{"formula": "CrCuOCl2", "sg": "C2/c", "xc": "GGA-PBE", "V/N [Å^3/atom]": 17.6}
{"formula": "AlB2N2P", "sg": "I-4m2", "case": "-1.2% [100] uniaxial strain", "xc": "GGA-PBEsol", "hole eff. mass (directional harmonic avg.) [mₑ]": 0.355, "elastic strain energy [meV/atom]": 1.835, "uniaxial stress (+ tensile, − compressive) [GPa]": -5.236}
{"formula": "ScAsTe", "sg": "P4/nmm", "xc": "GGA-PBE", "V/N [Å^3/atom]": 22.4}
{"formula": "SnGeSi2O8", "sg": "Cmm2", "case": "ε_biax = +1.6% in the (100) plane", "xc": "PBEsol+D3", "calculated electronic band gap [eV]": 2.07}